Calculated properties

compound  space group  functional  result
NaCl-type ClRb  -  LDA  cell volume (Z = 4) 259.8 Å³
Nb4Rh2Te13  C2/m, No. 12  r2SCAN+D4  cell volume (38 atoms) 1076 Å³